Simulation summary

Crystal	Space group	Theory	Remark	Result
cubic AuCaBaSb	F-43m	r2SCAN and r2SCAN+rVV10	signs depend on the cell's orientation	ionic part of the EO coefficient r41 1.10 pm/V
HfP2S6	Fdd2	r2SCAN and r2SCAN+rVV10	signs depend on the cell's orientation	ionic part of the EO coefficient r23 1.87 pm/V; ionic part of the EO coefficient r42 1.66 pm/V; ionic part of the EO coefficient r33 -2.77 pm/V; ionic part of the EO coefficient r13 1.62 pm/V; ionic part of the EO coefficient r51 0.42 pm/V
cubic Zn4B6O13	I-43m	DFT-r2SCAN	signs depend on the cell's orientation	ionic part of the EO coefficient r41 0.48 pm/V
trigonal ordered MoSe0.5S1.5	P3m1	r2SCAN and r2SCAN+rVV10	signs depend on the cell's orientation	ionic part of the EO coefficient r33 -0.21 pm/V; ionic part of the EO coefficient r51 -0.02 pm/V; ionic part of the EO coefficient r22 0.00 pm/V; ionic part of the EO coefficient r13 -0.03 pm/V
tetragonal TiMgAg2Se4	I-4	r2SCAN and r2SCAN+rVV10	signs depend on the cell's orientation	ionic part of the EO coefficient r41 -2.16 pm/V; ionic part of the EO coefficient r63 -1.23 pm/V; ionic part of the EO coefficient r13 -0.32 pm/V; ionic part of the EO coefficient r51 -0.51 pm/V
luzonite-type In0.25Ga0.75P	-	DFT-r2SCAN	signs depend on the cell's orientation	ionic part of the EO coefficient r41 0.59 pm/V
orthorhombic AlSbSe3	Cmc21	r2SCAN and r2SCAN+rVV10	signs depend on the cell's orientation	ionic part of the EO coefficient r33 4.10 pm/V; ionic part of the EO coefficient r42 2.10 pm/V; ionic part of the EO coefficient r23 1.63 pm/V; ionic part of the EO coefficient r51 -2.48 pm/V; ionic part of the EO coefficient r13 -0.38 pm/V
monoclinic GaAgTeSe	Cc	r2SCAN and r2SCAN+rVV10	signs depend on the cell's orientation	ionic part of the EO coefficient r42 -0.66 pm/V; ionic part of the EO coefficient r51 0.77 pm/V; ionic part of the EO coefficient r23 -0.27 pm/V; ionic part of the EO coefficient r13 0.27 pm/V; ionic part of the EO coefficient r53 0.35 pm/V; ionic part of the EO coefficient r31 -0.14 pm/V
rhombohedral BiYCa2O6	R3	DFT-r2SCAN	signs depend on the cell's orientation	ionic part of the EO coefficient r33 1.34 pm/V; ionic part of the EO coefficient r22 -0.74 pm/V; ionic part of the EO coefficient r13 -1.46 pm/V; ionic part of the EO coefficient r51 -0.40 pm/V; ionic part of the EO coefficient r11 0.02 pm/V; ionic part of the EO coefficient r41 0.23 pm/V
tetragonal Zn2HgMgSe4	I-42m	r2SCAN and r2SCAN+rVV10	signs depend on the cell's orientation	ionic part of the EO coefficient r63 -2.16 pm/V; ionic part of the EO coefficient r41 -1.64 pm/V
tetragonal InCuSiTe4	I-4	r2SCAN and r2SCAN+rVV10	signs depend on the cell's orientation	ionic part of the EO coefficient r41 -1.22 pm/V; ionic part of the EO coefficient r63 -0.60 pm/V; ionic part of the EO coefficient r51 0.25 pm/V; ionic part of the EO coefficient r13 0.34 pm/V
cubic RhSbTe	P213	DFT-r2SCAN	signs depend on the cell's orientation	ionic part of the EO coefficient r41 -0.18 pm/V
orthorhombic ordered Mg0.25Cd0.75Te	Amm2	r2SCAN and r2SCAN+rVV10	signs depend on the cell's orientation	ionic part of the EO coefficient r51 -0.71 pm/V; ionic part of the EO coefficient r13 -0.69 pm/V; ionic part of the EO coefficient r42 0.69 pm/V; ionic part of the EO coefficient r23 0.58 pm/V; ionic part of the EO coefficient r33 -0.11 pm/V
Sr3C3Te	P-6m2	DFT-r2SCAN	signs depend on the cell's orientation	ionic part of the EO coefficient r22 0.69 pm/V
BiZnO3	R3	DFT-r2SCAN	signs depend on the cell's orientation	ionic part of the EO coefficient r51 2.51 pm/V; ionic part of the EO coefficient r41 -3.64 pm/V; ionic part of the EO coefficient r11 -1.71 pm/V; ionic part of the EO coefficient r33 -3.71 pm/V; ionic part of the EO coefficient r22 -0.02 pm/V; ionic part of the EO coefficient r13 -1.25 pm/V
Li4Al3Ge3O12Cl	P-43n	DFT-r2SCAN	signs depend on the cell's orientation	ionic part of the EO coefficient r41 -0.16 pm/V
cubic VTl3Se4	I-43m	r2SCAN and r2SCAN+rVV10	signs depend on the cell's orientation	ionic part of the EO coefficient r41 -0.28 pm/V
cubic ordered AlSb0.125As0.875	F-43m	DFT-r2SCAN	signs depend on the cell's orientation	ionic part of the EO coefficient r41 -0.65 pm/V
CuGaGeTe4	I-4	r2SCAN and r2SCAN+rVV10	signs depend on the cell's orientation	ionic part of the EO coefficient r41 0.43 pm/V; ionic part of the EO coefficient r63 0.27 pm/V; ionic part of the EO coefficient r51 1.19 pm/V; ionic part of the EO coefficient r13 0.11 pm/V
tetragonal BeAg2SiTe4	I-4	r2SCAN and r2SCAN+rVV10	signs depend on the cell's orientation	ionic part of the EO coefficient r41 -0.49 pm/V; ionic part of the EO coefficient r63 -0.13 pm/V; ionic part of the EO coefficient r13 0.10 pm/V; ionic part of the EO coefficient r51 0.29 pm/V